First-principles data

At the r2SCAN level, Ba2NpTiO6 [No. 225] shows an energy above the convex hull of 13 meV/atom, a cohesive energy of 6.42 eV/atom, a calculated density of 7.34 g/cm³ and a formation enthalpy with spin-orbit coupling of -3.411 eV/atom.

At the r²SCAN with HSE06 band edges level, interstitial H in Lu3ScO6 [R-3] (in the growth that favours it most) shows a formation energy (charge +1, Fermi level at VBM) of -1.62 eV and a formation energy (charge -1, Fermi level at VBM) of 5.46 eV.

According to r2SCAN, Na3Hg2PdO6 [No. 12] has a magnitude of the O spin magnetic moment with spin-orbit coupling of 0.14 μB.

At the r²SCAN+U+rVV10 shifted to the HSE06 gap level, CsRb2CoCl5 [No. 140] shows a refractive index at 589 nm (E ⊥ c) of 1.65 and a real part of the refractive index for E ∥ c at 589 nm of 1.67.